Computed values

formula	space group	theory	result
NbS2 (niobium disulphide)	P-6m2, hexagonal	vdW-DF-C09	conventional cell volume (12 atoms) 221.5 Å³
Cd8 Dy1	I4/mmm, tetragonal	r2SCAN meta-GGA	conventional cell volume 398.3 Å³; number of atoms in the cell 18
As1 C3 In5	P63mc, hexagonal	r2SCAN meta-GGA	conventional cell volume (18 atoms) 345.7 Å³
Ge1 Pd1 Ru1 Si1	Pmn21, orthorhombic	DFT (PBEsol)	conventional cell volume 115.3 Å³; number of atoms in the cell 8